Formula; Space group; Case; Method; Remark; Result; expt.
BaTiGe2O7; C2; evaluated at temperature T = 300 K; DFT-r2SCAN; -; "lattice thermal conductivity (a) 3.3 W/(m K); lattice thermal conductivity (b) 2.2 W/(m K); lattice thermal conductivity (c) 3.9 W/(m K)"; -
RuSbO4; I41md; at 300 K; DFT-r2SCAN; -; "lattice thermal conductivity 42 W/(m K); isotopically pure lattice thermal conductivity 43 W/(m K); lattice thermal conductivity in 100 nm grains 20 W/(m K); lattice thermal diffusivity 16 mm²/s; isochoric heat capacity 2.69 MJ/(m³ K); heat capacity weighted anharmonic linewidth percent of frequency 0.58"; -
Sr3EuCl8; I4/mmm; evaluated at temperature T = 300 K; r²SCAN+rVV10; -; "lattice thermal conductivity 2.5 W/(m K); isotopically pure lattice thermal conductivity 2.5 W/(m K); lattice thermal conductivity in 100 nm grains 2.0 W/(m K); lattice thermal diffusivity 1.7 mm²/s; isochoric heat capacity 1.43 MJ/(m³ K); heat capacity weighted anharmonic linewidth percent of frequency 4.5"; -
gamma-TeO2; P212121; at 300 K; DFT-r2SCAN; -; "lattice thermal conductivity 2.5 W/(m K); isotopically pure lattice thermal conductivity 2.6 W/(m K); lattice thermal conductivity in 100 nm grains 1.9 W/(m K); lattice thermal diffusivity 1.2 mm²/s; isochoric heat capacity 2.05 MJ/(m³ K); heat capacity weighted anharmonic linewidth percent of frequency 3.0"; TeO2 (paratellurite, P41212): thermal conductivity = 3 W/(m K) (single crystal)
Zn3GaAlSe6; R3; evaluated at temperature T = 600 K; DFT-r2SCAN; -; "lattice thermal conductivity 3.0 W/(m K); isotopically pure lattice thermal conductivity 3.1 W/(m K); lattice thermal conductivity in 100 nm grains 1.8 W/(m K); lattice thermal diffusivity 1.8 mm²/s; isochoric heat capacity 1.70 MJ/(m³ K); heat capacity weighted anharmonic linewidth percent of frequency 3.2"; -
zirconium(IV) oxide; P42/nmc; evaluated at temperature T = 300 K; DFT-r2SCAN; -; "lattice thermal conductivity (a) 6.1 W/(m K); lattice thermal conductivity (b) 6.1 W/(m K); lattice thermal conductivity (c) 4.4 W/(m K)"; thermal conductivity = 3 W/(m K) (tetragonal, ceramic, yttria-stabilised (Y-TZP)), thermal conductivity = 2.3 W/(m K) (TZP ceramic)
CuSnF6; C2/c; evaluated at temperature T = 300 K; DFT-r2SCAN; -; "lattice thermal conductivity (a) 2.8 W/(m K); lattice thermal conductivity (b) 2.6 W/(m K); lattice thermal conductivity (c) 3.1 W/(m K)"; -
ScGeSbO6; P42nm; at 600 K; DFT-r2SCAN; -; "lattice thermal conductivity (a) 8.7 W/(m K); lattice thermal conductivity (b) 8.7 W/(m K); lattice thermal conductivity (c) 10 W/(m K)"; -
SrAlON; Pca21; at 600 K; DFT-r2SCAN; -; "lattice thermal conductivity (a) 2.2 W/(m K); lattice thermal conductivity (b) 1.7 W/(m K); lattice thermal conductivity (c) 2.8 W/(m K)"; -
lutetium nickelate; P21/c; evaluated at temperature T = 300 K; r²SCAN+U; -; "lattice thermal conductivity (a) 5.7 W/(m K); lattice thermal conductivity (b) 6.8 W/(m K); lattice thermal conductivity (c) 5.9 W/(m K)"; -
zeta-Fe2N-type vanadium hemicarbide; -; evaluated at temperature T = 600 K; DFT-r2SCAN; "metallic, and in good metals electrons carry most of the heat; by r2SCAN, their part is 15 W/(m K) at 300 K; the lattice part leaves out scattering by electrons, so may be too high"; "lattice thermal conductivity 23 W/(m K); isotopically pure lattice thermal conductivity 23 W/(m K); lattice thermal conductivity in 100 nm grains 16 W/(m K); lattice thermal diffusivity 6.5 mm²/s; isochoric heat capacity 3.51 MJ/(m³ K); heat capacity weighted anharmonic linewidth percent of frequency 0.45"; -
Ba2Ca2As2O; I4/mmm; evaluated at temperature T = 300 K; r²SCAN+rVV10; -; "lattice thermal conductivity 3.7 W/(m K); isotopically pure lattice thermal conductivity 3.7 W/(m K); lattice thermal conductivity in 100 nm grains 2.4 W/(m K); lattice thermal diffusivity 2.5 mm²/s; isochoric heat capacity 1.47 MJ/(m³ K); heat capacity weighted anharmonic linewidth percent of frequency 1.8"; -
Ca2ZnBiAs; P21/m; evaluated at temperature T = 300 K; r²SCAN+rVV10; -; "lattice thermal conductivity (a) 1.3 W/(m K); lattice thermal conductivity (b) 2.5 W/(m K); lattice thermal conductivity (c) 0.89 W/(m K)"; -
diphosphorus trisulfide; Pmn21; evaluated at temperature T = 300 K; r²SCAN+rVV10; -; "lattice thermal conductivity (a) 7.5 W/(m K); lattice thermal conductivity (b) 0.98 W/(m K); lattice thermal conductivity (c) 4.0 W/(m K)"; -
double perovskite Sr2InTaO6; -; evaluated at temperature T = 300 K; DFT-r2SCAN; -; "lattice thermal conductivity (a) 4.0 W/(m K); lattice thermal conductivity (b) 3.9 W/(m K); lattice thermal conductivity (c) 4.2 W/(m K)"; -
Ca2ZrSnO6; R3; evaluated at temperature T = 600 K; DFT-r2SCAN; -; "lattice thermal conductivity 4.0 W/(m K); isotopically pure lattice thermal conductivity 4.0 W/(m K); lattice thermal conductivity in 100 nm grains 3.1 W/(m K); lattice thermal diffusivity 1.3 mm²/s; isochoric heat capacity 3.00 MJ/(m³ K); heat capacity weighted anharmonic linewidth percent of frequency 4.8"; -
BaFe2(PO4)2; P1; evaluated at temperature T = 300 K; r²SCAN+U; -; "lattice thermal conductivity (a) 3.5 W/(m K); lattice thermal conductivity (b) 3.7 W/(m K); lattice thermal conductivity (c) 1.9 W/(m K)"; -
Ca5TaN5; Pbcm; evaluated at temperature T = 300 K; DFT-r2SCAN; -; "lattice thermal conductivity (a) 3.7 W/(m K); lattice thermal conductivity (b) 3.5 W/(m K); lattice thermal conductivity (c) 4.8 W/(m K)"; -
Ca2GaRuO6; P21/c; evaluated at temperature T = 600 K; DFT-r2SCAN; -; "lattice thermal conductivity (a) 3.6 W/(m K); lattice thermal conductivity (b) 3.5 W/(m K); lattice thermal conductivity (c) 3.9 W/(m K)"; -
M'-lutetium orthotantalate; P2/c; evaluated at temperature T = 600 K; DFT-r2SCAN; -; "lattice thermal conductivity 2.7 W/(m K); isotopically pure lattice thermal conductivity 2.7 W/(m K); lattice thermal conductivity in 100 nm grains 2.4 W/(m K); lattice thermal diffusivity 0.83 mm²/s; isochoric heat capacity 3.21 MJ/(m³ K); heat capacity weighted anharmonic linewidth percent of frequency 5.0"; -
iridium(III) fluoride; Fd-3m; evaluated at temperature T = 300 K; DFT-r2SCAN; -; "lattice thermal conductivity 3.3 W/(m K); isotopically pure lattice thermal conductivity 3.3 W/(m K); lattice thermal conductivity in 100 nm grains 2.6 W/(m K); lattice thermal diffusivity 1.7 mm²/s; isochoric heat capacity 1.93 MJ/(m³ K); heat capacity weighted anharmonic linewidth percent of frequency 3.1"; -
Ca2PdF6; Cmce; evaluated at temperature T = 600 K; DFT-r2SCAN; -; "lattice thermal conductivity (a) 2.0 W/(m K); lattice thermal conductivity (b) 2.3 W/(m K); lattice thermal conductivity (c) 2.2 W/(m K)"; -
LiBeP; P4/nmm; evaluated at temperature T = 600 K; DFT-r2SCAN; -; "lattice thermal conductivity 4.0 W/(m K); isotopically pure lattice thermal conductivity 4.0 W/(m K); lattice thermal conductivity in 100 nm grains 3.6 W/(m K); lattice thermal diffusivity 1.3 mm²/s; isochoric heat capacity 3.00 MJ/(m³ K); heat capacity weighted anharmonic linewidth percent of frequency 5.9"; -
Sr6P3N; R-3; evaluated at temperature T = 600 K; r²SCAN+rVV10; -; "lattice thermal conductivity (a) 1.3 W/(m K); lattice thermal conductivity (b) 1.3 W/(m K); lattice thermal conductivity (c) 1.3 W/(m K)"; -